According to r2SCAN meta-GGA, Ba2Pd6AgSb in C2/m has an energy of formation of -0.52 eV/atom.
According to r2SCAN meta-GGA, Y3Pd2AuIn3 in P-62m has a states at the Fermi level per eV per atom of its element (Y 4d) of 0.82, a states at the Fermi level per eV per atom of its element (Pd 4d) of 0.14, a states at the Fermi level per eV per atom of its element (Au 5d) of 0.067, a states at the Fermi level per eV per atom of its element (In 5s) of 0.024 and a states at the Fermi level per eV per atom of its element (In 5p) of 0.57.
At the SevenNet-0 (machine-learned potential) level, BaSrScNbO6 in R3 shows an energy of formation of -3.11 eV/atom.
At the DFT (PBEsol) level, BaCoRhAsP in C222 ((1+1) SL) shows a volume of 19.2 Å³/atom.
According to r2SCAN+rVV10, antiperovskite La3InN in Pm-3m has a plasma frequency of 3.17 eV, a rms Fermi velocity of 4.80 ×10⁵ m/s and a resistivity times mean free path of 24.0 ×10⁻¹⁶ Ω m².
At the r2SCAN meta-GGA level, SrLaAg2 in Fm-3m shows a bulk modulus of 45 GPa.
At the r2SCAN+U+rVV10 level, Tl2PbMnCl6 in P-1 shows a sizes of spin moments (with spin-orbit coupling, Mn) of 4.46 μB.
At the r2SCAN+rVV10 level, AgMoBrCl6 in P1 shows a hole mass (at 15° from the normal to the ab plane) of 1.4 m_e, a hole mass (at 20° from a) of 3.5 m_e and a hole mass (at 20° from [1−10]) of 5.3 m_e.
At the r2SCAN meta-GGA level, Ti2Si3C5 in P3m1 shows a lowest optical phonon at the zone centre (negative if imaginary) of 80.83 cm⁻¹.
According to r2SCAN meta-GGA, SrPtAgAl5 in Imm2 has an absorption of a small sphere in water (400 to 700 nm) of 13 μm²/μm³ and an absorption of a small sphere in water (700 to 1350 nm) of 5.5 μm²/μm³.
According to r2SCAN meta-GGA, LiMgAlF6 in P321 has an energy above hull of 0.0 meV/atom, a cohesive energy of 5.07 eV/atom and a density of 3.19 g/cm³.
According to r2SCAN+rVV10, La4SbTe7 in P-4m2 has a plasma frequency of 4.68 eV, a rms Fermi velocity of 12.8 ×10⁵ m/s, a resistivity times mean free path of 29.6 ×10⁻¹⁶ Ω m², a lowest plasma frequency of 0.20 eV, a highest plasma frequency of 5.72 eV and a resistivity times mean free path along best axis of 19.8 ×10⁻¹⁶ Ω m².
According to r2SCAN meta-GGA, SrCaN4 in C2 (at 8 GPa) has a lattice constant a of 6.248 Å, a lattice constant b of 3.924 Å, a lattice constant c of 6.474 Å, a density of 3.966 g/cm³, a mean distance to the nearest neighbour of 1.600 Å and a shortest distance from N to its first shell of neighbours of 1.233 Å.
At the r2SCAN meta-GGA level, the As_Ga + Ga_As antisite pair in Ga8As7N in F-43m (charge: 0) shows an energy to exchange two nearby atoms of 2.10 eV.
According to r2SCAN meta-GGA, CsKO2Cl in Cm has a lowest optical phonon at the zone centre (negative if imaginary) of 39.73 cm⁻¹.
At the r2SCAN+rVV10 level, a (121)-oriented C4H14MnN8O6 surface in P-1 (outermost layer O, subsurface H, from the bulk band edges) shows a surface ionization energy of 5.30 eV.